rock-salt EuS [Fm-3m] was studied in r2SCAN, where its volume of the unit cell (8 atoms) equals 202.6 Å³ and its volume per atom equals 25.33 Å³.
Within r2SCAN+U, KCeP4O12 [P21/c, monoclinic] is found to have a volume of the unit cell (72 atoms) of 1007 Å³ and a volume per atom of 13.98 Å³.